Simulation summary

Compound & Symmetry & Method & Remark & Net magnetic moment [μB/formula unit] \\
\hline
CsAuI2 & I4/mcm & PBE & - & 0.00 \\
Ta6MnRu5 & Immm & r²SCAN & - & 0.00 \\
Ca$_2$CoCuO$_4$ & Cmmm, orthorhombic & r²SCAN+rVV10 & doubtful; another spin order may be lower & 2.01 \\
BiNiO3 & R3c & PBE & doubtful; other calculations of this phase find no net moment & 0.87 \\
CsSrI3 & Pnma & r²SCAN & - & 0.00 \\
RhCuAs & P4/nmm & r²SCAN & - & 0.00 \\
Cs2EuBr4 & I4/mmm & r²SCAN+rVV10 & - & 7.0 \\
AgPt$_{2}$Sr$_{2}$ & Immm & r²SCAN & - & 0.00 \\
AlYTe$_{3}$ & R3m & rev-vdW-DF2 & - & 0.00 \\
CrAg$_{5}$F$_{8}$ & R$\bar{3}$m & r²SCAN & another spin order may be lower & 3.00 \\
Cs4NaGaO4 & I222 & r²SCAN & - & 0.00 \\
Rh$_{2}$SiTe$_{2}$ & C2/m & r²SCAN+rVV10 & - & 0.00 \\
Rh3Sb & Pm-3m & r²SCAN & - & 0.00 \\
TiKIO$_{6}$ & P312 & r²SCAN & - & 0.00 \\
SnK$_{6}$F$_{12}$ & R$\bar{3}$ & r²SCAN & - & 2.00 \\
Co$_{3}$Ge & Pm$\bar{3}$m & r²SCAN & - & 4.81 \\